[PBEsol, with independent particles] 1T-TiSe2, gap: HSE06, wavelength: 365, period: 100, width: 30, height: 150: film's refractive index n at 365 nm = 3.10, film's extinction coefficient k at 365 nm = 1.86